Simulation summary

formula & space group & case & method & result \\
\hline
MgZnSeS & P3m1 & - & DFT (r2SCAN) & dimensionless Fröhlich coupling strength for electrons 0.602; electron polaron stabilization energy 24 meV; polaron-renormalized electron effective mass 0.20 m₀; hole Fröhlich parameter αh 1.32; polaron binding energy Ep (holes) 54 meV; polaron effective mass mp* (holes) 1.3 m₀ \\
Ti2TaRu4Al & R3m, no. 160 & neutral Vac_Ta, pure-element reservoirs, 32-atom supercell & DFT (r2SCAN) & formation energy E_f 4.87 eV \\
K2InGaS4 & C2, no. 5 & 1/1 superlattice & DFT (PBEsol) & heat of formation -0.93 eV per atom \\
Cs2Li2BeAl2As4 & Ibam & - & r2SCAN+rVV10 & bulk modulus B 33 GPa \\